## rhombohedral Sb3Te2 (#166)
r²SCAN, from the Fermi surface results
mean plasma frequency in r2SCAN: 5.18 eV